Calculated properties

compound, space group, system, method, remark, γel [mJ/(mol K²)]
IrCoNi2Si2, P4mm, lattice fixed to that of IrPdNi2Si2, PBEsol+DMFT, -, 28.590
ordered TaMo1.5W0.5, Cmmm, -, PBEsol+DMFT, -, 3.522
MgTaRh2, P4/mmm, lattice fixed to that of MgWRh2, PBEsol+DMFT, -, 7.640
RhAl8, I4/mmm, -, PBEsol+DMFT, -, 11.115
CoPd2Pt4, R3m, -, PBEsol+DMFT, -, 76.86
VIr5, Cmmm, -, PBEsol+DMFT, -, 9.624
Fe5NiIr5Ga, P1, -, PBEsol+DMFT, not the ground state, 125.6
RuPtNi3Al5, P4mm, -, PBEsol+DMFT, -, 9.24
Y2CoPtC, P4/mmm, -, PBEsol+DMFT, -, 7.030
TaMn2Ga, P4/mmm, +1.2% biaxial strain in the (001) plane, PBEsol+DMFT, -, 37.792
SrRh4P3, P4/mmm, -, PBEsol+DMFT, -, 6.328
MgLa2Co2, Cmmm, uniaxially strained by +1.2% along [001], PBEsol+DMFT, -, 21.140
Pt5NiSnSi2, I-4m2, lattice fixed to that of Pt5NiGeSi2, PBEsol+DMFT, -, 6.768
CoNi5, P2/m, -, PBEsol+DMFT, -, 149.94
Ni3In2Bi, P-6m2, -, PBEsol+DMFT, -, 6.312
Ti6CrGa5, Immm, "(0 0 1) facet, 12.0 Å thick layer", PBEsol+DMFT, -, 37.60